{"compound": "praseodymium(III) hydride", "space_group": "C2/m", "method": "r2SCAN", "remark": "4f levels left out", "calculated VBM–CBM gap [eV]": 0.3}
{"compound": "CoInF6", "space_group": "P-1", "method": "r2SCAN+U", "rms displacement of Co along the a axis at 298 K [angstrom]": 0.103, "u_rms(Co) along b at 298 K [angstrom]": 0.097, "rms thermal displacement of Co atoms parallel to c at 298 K [angstrom]": 0.085, "rms displacement of In along the a axis at 298 K [angstrom]": 0.106, "u_rms(In) along b at 298 K [angstrom]": 0.101, "rms thermal displacement of In atoms parallel to c at 298 K [angstrom]": 0.088}
{"compound": "Co7Cu", "space_group": "Fm-3m", "system": "zinc at the copper position (ZnCu), 1/4 substitution", "method": "r2SCAN", "density of electronic states g(E) within roughly 0.4 eV on either side of the Fermi level [states/eV per atom]": 0.889, "spin polarization ratio near the Fermi energy [%]": -70.21, "net magnetic moment of the simulation cell (spin only) [μB]": 51.34, "maximum local spin moment [μB]": 1.919}
{"compound": "C13H9FO3", "space_group": "P-1", "method": "r2SCAN+rVV10", "effective mass of holes at an angle of 6° to [11−1] [m₀]": 2.7, "mh at 15° to [100] [m₀]": 9.1, "effective mass of holes at an angle of 24° to [111] [m₀]": 30}
{"compound": "MgHfCu2", "space_group": "P4/mmm", "method": "r2SCAN", "magnetic moment per atom [μB/atom]": 0.1}
{"compound": "Y2NiSe", "space_group": "Cmcm", "method": "r2SCAN", "width of the energy range where the principal components of Re ε differ in sign [eV]": 0.00, "average imaginary part of the interband relative permittivity (800–2500 nm)": 26}
{"compound": "GdRhCl6", "space_group": "C2", "method": "r2SCAN+rVV10", "in-plane effective mass of holes [m₀]": 4.3, "DOS effective mass m*_DOS (holes) [m₀]": 4.4, "effective valence band density of states (300 K) [per cm³]": 2.3e+20, "energy separation to the next valence band of the same spin [eV]": 0.15, "energy distance to the opposite-spin VBM [eV]": 0.03}
{"compound": "ScCo4Au", "space_group": "F-43m", "system": "Zn substituting for Au, 1 in 4", "method": "PBEsol+DMFT", "largest long-lived d-shell local moment in the paramagnetic state [μB]": 0.777, "maximum instantaneous local moment of a d shell [μB]": 1.575}
{"compound": "aluminium orthoborate(30-1) surface", "space_group": "C2/c", "method": "r2SCAN", "specific surface energy [J/m²]": 1.3}
{"compound": "C26H28CoN6O8", "space_group": "P-1", "method": "r2SCAN+rVV10", "⟨q_Bader⟩(N) [e]": -1.30, "⟨q_Bader⟩(H) [e]": 0.30, "⟨q_Bader⟩(Co) [e]": 1.42, "⟨q_Bader⟩(C) [e]": 0.32, "⟨q_Bader⟩(O) [e]": -1.26}
{"compound": "SrSc2O4", "space_group": "Pnma", "system": "neutral O vacancy, site 4c at 0.38 0.25 0.52, O-rich", "method": "r2SCAN", "E_f [eV]": 7.1}
{"compound": "C3H5N3O2", "space_group": "Pna21", "method": "r2SCAN+rVV10", "formation energy from the elements [eV atom⁻¹]": -0.4}
{"compound": "Ca3OsN3", "space_group": "Cmcm", "method": "r2SCAN", "rigidity modulus [GPa]": 60, "elastic modulus (E) [GPa]": 149}
{"compound": "TiPH", "space_group": "P-6m2", "method": "r2SCAN", "ρλ product along the least favorable axis [×10⁻¹⁶ Ω m²]": 337}
{"compound": "Hf4AuIn", "space_group": "P4/mmm", "method": "r2SCAN", "density of states at the Fermi energy [per eV per atom]": 0.55}
{"compound": "Mn3FeAl11", "space_group": "P1", "method": "r2SCAN", "magnetic moment per atom [μB/atom]": 0.2}